Formula & Symmetry & System & Theory & Remark & Result \\
\hline
AuSbSn & F-43m & - & LDA & without LO-TO splitting & maximum zone-center phonon frequency (no LO-TO splitting) 103 cm⁻¹ \\
CdBeS2 & Pna21 & S vacancy, site 4a at 0.11 0.15 0.59, in the growth that favours it most & r²SCAN with HSE06 band edges & further charges may be stable & E_f(q = +2, E_F = E_VBM) -1.45 eV; E_f(q = +1, E_F = E_VBM) 0.28 eV; E_f(q = 0, E_F = E_VBM) 1.61 eV; E_f(q = -1, E_F = E_VBM) 5.30 eV; E_f(q = -2, E_F = E_VBM) 8.80 eV \\